DFT results

| Formula | Space group | Method | Mean bond length between the S site and its 3 nearest neighbours [Å] |
|---|---|---|---|
| monoclinic ordered Hf0.75Zr0.25S2 | C2/m, no. 12 | r2SCAN meta-GGA | 2.544 |